Computed values

With MACE-MPA-0 (machine-learned potential), we obtain for tetragonal SnCd3SSe3 (I4mm) a cell volume V (16 atoms) of 382.2 Å³ and a volume per atom of 23.89 Å³.
Calculations on Mg3Tm (Pm-3m) with DFT-PBEsol yield a unit-cell volume of 101.4 Å³ and a number of atoms in the cell of 4.